DFT results

When Ni3(PO4)2 in P-1 is calculated with r2SCAN+U, the number of electrons in occupied 3d states per Ni atom is 8.2, the nickel 3d band centre (filled states only, valence band top at zero) is -2.75 eV, the number of electrons in occupied 3p states per P atom is 1.0, the phosphorus 3p band centre (filled states only, valence band top at zero) is -5.53 eV, the number of electrons in occupied 2p states per O atom is 5.1 and the oxygen 2p band centre (filled states only, valence band top at zero) is -3.32 eV.
We ran r²SCAN on Sr3Al2N4 in No. 52 and found that its number of electrons in occupied 3p states per Al atom is 0.9, its aluminum 3p band centre (filled states only, valence band top at zero) is -2.61 eV, its number of electrons in occupied 2p states per N atom is 4.7 and its nitrogen 2p band centre (filled states only, valence band top at zero) is -1.65 eV.
We ran r²SCAN on Hf3Co4Ge2Si2 in Immm and found that its number of electrons in occupied 5d states per Hf atom is 3.2, its centre of gravity of the occupied Hf 5d states with respect to the Fermi energy is -2.96 eV, its number of electrons in occupied 3d states per Co atom is 7.9, its centre of gravity of the occupied Co 3d states with respect to the Fermi energy is -1.99 eV, its number of electrons in occupied 4s states per Ge atom is 1.3 and its centre of gravity of the occupied Ge 4s states with respect to the Fermi energy is -9.55 eV.
We ran r2SCAN+rVV10 on ordered Mg0.25Cd0.75Te in No. 215 and found that its number of electrons in occupied 4d states per Cd atom is 10, its cadmium 4d band centre (filled states only, valence band top at zero) is -8.13 eV, its number of electrons in occupied 5s states per Te atom is 1.9, its tellurium 5s band centre (filled states only, valence band top at zero) is -10.58 eV, its number of electrons in occupied 5p states per Te atom is 5.1 and its tellurium 5p band centre (filled states only, valence band top at zero) is -1.82 eV.
We ran r²SCAN on YbNi4Au in No. 216 and found that its number of electrons in occupied 5d states per Yb atom is 2.7, its centre of gravity of the occupied Yb 5d states with respect to the Fermi energy is -3.18 eV, its number of electrons in occupied 4f states per Yb atom is 13.4, its centre of gravity of the occupied Yb 4f states with respect to the Fermi energy is -1.17 eV, its number of electrons in occupied 3d states per Ni atom is 8.8 and its centre of gravity of the occupied Ni 3d states with respect to the Fermi energy is -1.67 eV.
We ran r2SCAN+rVV10 on Sr2U3S8 in C2/m and found that its number of electrons in occupied 6d states per U atom is 2.3, its number of electrons in occupied 5f states per U atom is 2.9, its centre of gravity of the occupied U 5f states with respect to the Fermi energy is -1.06 eV, its number of electrons in occupied 3p states per S atom is 4.6 and its centre of gravity of the occupied S 3p states with respect to the Fermi energy is -3.08 eV.
When Ni2Ru4Pt3 in No. 12 is calculated with r²SCAN, the number of electrons in occupied 3d states per Ni atom is 8.8, the centre of gravity of the occupied Ni 3d states with respect to the Fermi energy is -1.91 eV, the number of electrons in occupied 4d states per Ru atom is 7.2, the centre of gravity of the occupied Ru 4d states with respect to the Fermi energy is -3.23 eV, the number of electrons in occupied 5d states per Pt atom is 8.9 and the centre of gravity of the occupied Pt 5d states with respect to the Fermi energy is -4.00 eV.
When Ba2ScWO6 in No. 12 is calculated with r2SCAN+U, the number of electrons in occupied 2p states per O atom is 5.0 and the oxygen 2p band centre (filled states only, valence band top at zero) is -4.24 eV.